LaNi4Rh [Cmmm] by r²SCAN -> average on-site plus induced spin moment μs per Rh 0.29 μB
K3AgMn2Cl9 [P-3m1] by r²SCAN -> average on-site plus induced spin moment μs per Mn 4.49 μB
TlCoF5 [C2/c] by r2SCAN+U -> average on-site plus induced spin moment μs per Co 3 μB
NiSbS [Pmn21] by r²SCAN -> average on-site plus induced spin moment μs per Ni 0.47 μB
Ca2GaRuO6 [P21/c] by r²SCAN -> average on-site plus induced spin moment μs per Ru 3 μB
BaGdCuSeS2 [Cmcm] by r2SCAN+rVV10 -> average on-site plus induced spin moment μs per Gd 7 μB
FeSb2F8 [P-1] by r2SCAN+U+rVV10 -> average on-site plus induced spin moment μs per Fe 4 μB
LiYMo3O8 [P3m1] by r²SCAN -> average on-site plus induced spin moment μs per Mo 1.53 μB